Computed values

Compound & Symmetry & Method & Remark & Result \\
\hline
cobalt platinum silicide CoPt3Si8 & Pm-3m, cubic & DFT (LDA) & - & unit cell volume (12 atoms) 176.6 Å³ \\
BaAsO2Cl & Cmcm, orthorhombic & DFT-r2SCAN & - & unit cell volume (20 atoms) 400.6 Å³ \\
Ag2B & P-3m1 & DFT-PBEsol & - & unit cell volume (Z = 2) 81.60 Å³; volume per atom 13.60 Å³ \\
ordered NiSbS1.5Se1.5 & R3, rhombohedral & rev-vdW-DF2 & - & unit cell volume (hexagonal axes, 30 atoms) 657.3 Å³ \\
FeRu3 intermetallic & C2/m, monoclinic & DFT-r2SCAN & not the ground state & unit cell volume (Z = 2) 106.3 Å³; volume per atom 13.28 Å³ \\
Fe2Co5Si & Pbam & DFT-r2SCAN & - & unit cell volume (16 atoms) 175.4 Å³ \\
SrMnCuP2 & I-4m2 & DFT-PBEsol & not the ground state & unit cell volume 172.2 Å³; number of atoms in the cell 10 \\
potassium barium platinum antimonide KBaPtSb & Ama2, orthorhombic & DFT-PBEsol & - & unit cell volume (16 atoms) 479.4 Å³ \\
titanium vanadium oxide TiV2O7 & P1, triclinic & r²SCAN+U & - & unit cell volume 360.6 Å³; number of formula units Z 3 \\
Ru2Rh2Co intermetallic & R3m, rhombohedral & MACE-MPA-0 (machine-learned potential) & - & unit cell volume (hexagonal axes, 15 atoms) 203.9 Å³ \\
Zr4SnC2Se & P-6m2 & DFT-HSE06 & - & unit cell volume 136.5 Å³; number of formula units Z 1 \\
W3Mo4Co & Im-3m & DFT-r2SCAN & - & unit cell volume (Z = 2) 245.0 Å³; volume per atom 15.31 Å³ \\
MgPtCuPb & F-43m & DFT-HSE06 & - & unit cell volume (16 atoms) 283.5 Å³ \\
Cd4ZnS4Te & R3m, rhombohedral & r²SCAN+D3(BJ) & - & unit cell volume (hexagonal axes) 765.6 Å³; number of formula units Z 3 \\
Sc2MgRu intermetallic & Fm-3m, cubic & DFT-r2SCAN & - & unit cell volume (16 atoms) 298.7 Å³; volume per atom 18.67 Å³ \\
Mg3HfZr2Ni3 intermetallic & Amm2, orthorhombic & DFT-PBEsol & - & unit cell volume 301.4 Å³; number of formula units Z 2 \\